Simulation summary

r2SCAN gives EuO12P4Tl2 in I-4 a heat of formation of -2.33 eV per atom.

PET-MAD-S 1.6 (machine-learned potential) predicts that Pb5Se4Te in I4/mmm has a heat of formation of -0.64 eV per atom.

r2SCAN gives AlAuGaSc in Pmmm a heat of formation of -0.59 eV per atom.

LAK gives AgO4VZn in I-4 (remark: doubtful: it includes the strain energy of another functional's geometry) a heat of formation of -1.96 eV per atom.

AM05 predicts that Ba3CdSb4Zn in Cm has a heat of formation of -0.79 eV per atom.

AM05 gives Mg2ZnTe3 in Immm (remark: doubtful: it includes the strain energy of another functional's geometry) a heat of formation of -0.54 eV per atom.

r2SCAN predicts that LaS3Tm in Pnma has a heat of formation of -2.48 eV per atom.

LDA predicts that Al2Ga5InO12 in P1 (remark: doubtful: it includes the strain energy of another functional's geometry) has a heat of formation of -2.36 eV per atom.